r2SCAN run on Ca2NiIr3Ge4 (space group P-4m2) finished: μ_Ni = 0.33 μB
r2SCAN run on Mn0.5Co0.5Pt3 (space group Pm-3m), random alloy finished: V/N = 14.7 Å^3/atom
r2SCAN+rVV10 run on BiOCl/phosphorene van der Waals heterostructure finished: areal binding energy = 13.8 meV Å⁻², vertical distance between the layers = 3.39 Å, potential step due to the interface dipole = -0.0708 eV
r2SCAN run on SrMg6Ag4 (space group P-6m2) finished: average atomic basin volume of strontium from Bader analysis = 22.1 Å^3, average atomic basin volume of magnesium from Bader analysis = 8.8 Å^3, average atomic basin volume of silver from Bader analysis = 42.1 Å^3